Computed values

DFT-HSE06 gives V2Al2BaO8 in P-3, trigonal (on the lattice of BaAl2Zr2O8) a calculated bandgap energy of 2.63 eV. AM05 gives W2AlNaO8 in P-3m1, trigonal (on the lattice of InAlW2O8) a calculated bandgap energy of 4.49 eV. G0W0 with spin-orbit coupling gives In7As5S3 in Cm a calculated bandgap energy of 0.53 eV. DFT-HSE06 predicts that AuInBa2As2 in P-6m2, hexagonal (on the lattice of Ba2AgAuAs2) has a calculated bandgap energy of 0.00 eV. DFT-HSE06 predicts that AgCu9 in P4/m has a calculated bandgap energy of 0.00 eV. HSEsol gives the (11-20) facet of Ni2LaBaAs2 in P-3m1, trigonal (6.2 Å film) a calculated bandgap energy of 0.00 eV. r2SCAN+SOC gives the (11-20) facet of Pd4LaCaGe2 in P-6m2, hexagonal (10.9 Å film) a calculated bandgap energy of 0.00 eV. r2SCAN+U predicts that MoAlF6 in Fm-3m, cubic has a calculated bandgap energy of 4.62 eV.